DFT-PBEsol predicts that Cs$_2$PdBr$_3$Cl in Amm2 has a lowest optical phonon at the zone centre (negative if imaginary) of 50.48 cm⁻¹, a mean electronic relative permittivity of 2.944 and a long-wavelength refractive index (mean over directions) of 1.716.